First-principles data

* K2GaH5 [P4/mmm]: SevenNet-0 (machine-learned potential) volume of the unit cell 125.9 Å³, number of formula units Z 1
* AcSCl [Pca21]: DFT-r2SCAN cell volume V 373.2 Å³, number of atoms in the cell 12, volume per atom 31.10 Å³